Computed values

Pd₄Mn (1 0 1) in I4/m, no. 87, top layer a half layer of Mn, then Pd; r²SCAN; outer atoms move out from slab middle (Mn) -0.26 Å
GaCoFeTa (1 1 0) in F4̄3m, no. 216, top layer GaCoFeTa, then GaCoFeTa; r²SCAN; outer atoms move out from slab middle (Fe) 0.04 Å; outer atoms move out from slab middle (Ta) -0.07 Å; outer atoms move out from slab middle (Ga) 0.07 Å; outer atoms move out from slab middle (Co) -0.03 Å
MnNaK₂O₄ (1 0 1) in Fddd, no. 70, top layer K, then Na; r2SCAN+U; outer atoms move out from slab middle (K) -0.16 Å
ScAsS (1 0 1) in Pnma, no. 62, top layer Sc, then S; r²SCAN; outer atoms move out from slab middle (Sc) -0.48 Å
Sr₂SiTe₂S₂ (1 0 4̄) in P2₁/m, no. 11, top layer Sr₀.₅Te₀.₅ (out of Sr₂SiTe₂S₂), then a half layer of Sr₂SiTe₂S₂, Sr₁.₅SiTe₁.₅S₂ (out of Sr₂SiTe₂S₂) and Sr₂SiTe₂S₂; r2SCAN+rVV10; outer atoms move out from slab middle (Sr) -0.37 Å; outer atoms move out from slab middle (Te) 0.04 Å
stibnite Sb2S3 in Pnma, (201) surface, ending in S over 2 Sb; r2SCAN+rVV10; outer atoms move out from slab middle (S) -0.12 Å
VMnSbO₆ (0 0 1) in Pbcn, no. 60, top layer O, then O and O; r2SCAN+U; outer atoms move out from slab middle (O) 0.01 Å
Mg4In2N in I41/amd, (101) surface, ending in In over Mg, In and Mg; r²SCAN; outer atoms move out from slab middle (In) -0.13 Å
Wadsley–Roth Nb₉O₂₅P (1 2 0) in I4̄, no. 82, top layer O, then O, O, O and O; r²SCAN; outer atoms move out from slab middle (O) 0.14 Å
Zr₄N (0 0 1) in Cmce, no. 64, top layer a half layer of N, then Zr; r²SCAN; outer atoms move out from slab middle (N) -0.38 Å
IrCu₂Ba₂O₆ (011̄2) in R3̄m, no. 166, top layer BaO, then Cu; r²SCAN; outer atoms move out from slab middle (Ba) -0.25 Å; outer atoms move out from slab middle (O) -0.11 Å
CaAl2Si2-type Cd₂BaAs₂ (101̄1), top layer Cd, then As; r2SCAN+rVV10; outer atoms move out from slab middle (Cd) -0.61 Å
VBaN₂ (0 4 1) in Cmce, no. 64, top layer Ba, then a half layer of N and 2 N; r²SCAN; outer atoms move out from slab middle (Ba) -0.09 Å
CdTlBr₃ (0 0 1) in Pnma, no. 62, top layer Br, then Tl; r2SCAN+rVV10; outer atoms move out from slab middle (Br) -0.03 Å
FeHfSbO6 in P42nm, (110) surface, ending in 3 O over Fe2Hf2Sb2O6; r2SCAN+U; outer atoms move out from slab middle (O) 0.02 Å
ZnTe (101̄0) in P6₄22, no. 181, top layer a half layer of Zn₂Te₂, then ZnTe; r2SCAN+rVV10; outer atoms move out from slab middle (Te) 0.12 Å; outer atoms move out from slab middle (Zn) -0.73 Å
Cs (1 1 0) in Im3̄m, no. 229, top layer Cs, then Cs; r²SCAN; outer atoms move out from slab middle (Cs) -0.15 Å
ZnSc₃N (1 1 1) in Pm3̄m, no. 221, top layer a half layer of N, then Sc₃Zn; r²SCAN; outer atoms move out from slab middle (N) -0.36 Å
RhSbS (1 0 0) in P2₁3, no. 198, top layer SbS, then Rh; r²SCAN; outer atoms move out from slab middle (S) -0.13 Å; outer atoms move out from slab middle (Sb) 0.01 Å
Sr₃P₄ (1 0 0) in Fdd2, no. 43, top layer P, then P and 3 Sr; r2SCAN+rVV10; outer atoms move out from slab middle (P) -1.61 Å
cubic perovskite NbSrO₃ (1 1 0), top layer a half layer of O, then SrNbO; r²SCAN; outer atoms move out from slab middle (O) -0.44 Å
Cd₄Te₂SeS (1 0 2) in I4̄2m, no. 121, top layer Cd₄Te₂SeS, then Cd₄Te₂SeS; r2SCAN+rVV10; outer atoms move out from slab middle (Te) 0.34 Å; outer atoms move out from slab middle (S) -0.01 Å; outer atoms move out from slab middle (Se) 0.10 Å
ReSmBa₂O₆ (1 1 0) in Fm3̄m, no. 225, top layer 2 O, then Ba₂SmReO₂; r²SCAN; outer atoms move out from slab middle (O) -0.29 Å
YCr2Si2 in I4/mmm, (101) surface, ending in half a plane of Y over Cr; r²SCAN; outer atoms move out from slab middle (Y) -0.26 Å
USb₂O₆ (0 0 1) in C2/m, no. 12, top layer O, then Sb; r2SCAN+rVV10; outer atoms move out from slab middle (O) -0.07 Å
TiMnPd6 in P4/mmm, (112) surface, ending in TiMnPd6 over TiMnPd6; r²SCAN; outer atoms move out from slab middle (Pd) 0.00 Å; outer atoms move out from slab middle (Ti) -0.24 Å; outer atoms move out from slab middle (Mn) -0.07 Å
Mg₂SrBa₈ (5 1 1̄) in C2/m, no. 12, top layer Ba, then Ba₂Mg; r²SCAN; outer atoms move out from slab middle (Ba) -0.31 Å
Zr₇P₄ (1 0 0) in C2/m, no. 12, top layer Zr, then Zr and ZrP; r²SCAN; outer atoms move out from slab middle (Zr) -0.04 Å
CuYP₂ (1 0 0) in P4/nmm, no. 129, top layer CuYP2, then CuYP2; r²SCAN; outer atoms move out from slab middle (Y) -0.15 Å; outer atoms move out from slab middle (Cu) -0.18 Å
TaMnO₄ (1 1 1̄) in P2/c, no. 13, top layer O, then O, O and MnTa; r2SCAN+U; outer atoms move out from slab middle (O) -0.04 Å
SrCaCrF7 in Pnma, (010) surface, ending in F over F and SrCaCrF3; r2SCAN+U; outer atoms move out from slab middle (F) -0.06 Å
Rh (101̄0) in P6₃/mmc, no. 194, top layer Rh, then 2 Rh; r²SCAN; outer atoms move out from slab middle (Rh) -0.14 Å